Calculated properties

Compound	Symmetry	Theory	Result
NbTaAl6	P4/mmm	DFT (r2SCAN)	cell volume V (8 atoms) 125.6 Å³
Rb$_3$Mn$_2$Br$_7$	I4/mmm	r2SCAN+U+rVV10	volume of the unit cell (24 atoms) 775.2 Å³